{"compound": "Sr₂FeAlO₆ (strontium iron aluminum oxide)", "space_group": "Fm3̄m", "method": "r2SCAN+U", "net spin moment [Bohr magnetons per atom]": 0.00}
{"compound": "La₂Cu₂O₂TeS", "space_group": "P4mm", "method": "r2SCAN meta-GGA", "electric field gradient (EFG) Vzz at copper nuclei [×10²¹ V/m²]": -1.35, "Cu-site field-gradient asymmetry parameter": 0.85, "abs(CQ) for Cu [MHz]": 7.17, "highest nuclear quadrupole resonance frequency of copper [MHz]": 4.00, "electric field gradient (EFG) Vzz at oxygen nuclei [×10²¹ V/m²]": 0.64, "O-site field-gradient asymmetry parameter": 0.76}
{"compound": "TiTeSe₄", "space_group": "C2/m", "method": "r2SCAN+rVV10", "shear modulus μ [GPa]": 18.3, "Young's modulus [GPa]": 46.3, "Poisson's ratio": 0.26, "mass density [g/cm³]": 5.31, "bulk modulus of elasticity [GPa]": 26.3, "universal anisotropy factor AU": 5.9}
{"compound": "EuPS₃", "space_group": "P2₁/c", "method": "r2SCAN meta-GGA", "5d-projected electron count per Eu site in the occupied bands": 1.2, "4f-projected electron count per Eu site in the occupied bands": 7.0, "centroid of the occupied Eu 4f PDOS (E_VBM = 0) [eV]": -0.08, "3p-projected electron count per P site in the occupied bands": 2.9, "3p-projected electron count per S site in the occupied bands": 4.5, "centroid of the occupied S 3p PDOS (E_VBM = 0) [eV]": -4.40}
{"compound": "intermetallic CaLaAg₄", "space_group": "Imm2", "method": "r2SCAN meta-GGA", "interband part of Im ε(ω) at a photon energy of 0.5 eV": 84, "interband part of Im ε(ω) at a photon energy of 0.75 eV": 44, "interband part of Im ε(ω) at a photon energy of 1 eV": 34, "interband part of Im ε(ω) at a photon energy of 1.25 eV": 27, "interband part of Im ε(ω) at a photon energy of 1.5 eV": 19, "interband part of Im ε(ω) at a photon energy of 2 eV": 10}
{"compound": "intermetallic LaAg₃Zn", "space_group": "I4mm", "method": "r2SCAN meta-GGA", "abs. cross section per particle volume (small sphere in water, 400–700 nm) [μm²/μm³]": 31, "abs. cross section per particle volume (small sphere in water, 700–1350 nm) [μm²/μm³]": 3.8}
{"compound": "Na₅TaS₄Br₂", "space_group": "Amm2", "method": "r2SCAN+rVV10 shifted to the HSE06 gap", "n (E ∥ a, λ = 589 nm)": 1.97, "refractive index n along [010] at λ = 589 nm": 2.00, "n (E ∥ c, λ = 589 nm)": 2.02}
{"compound": "intermetallic CrAl", "space_group": "I4₁/amd", "method": "DFT (PBEsol)", "atomic volume [Å3/atom]": 13.9}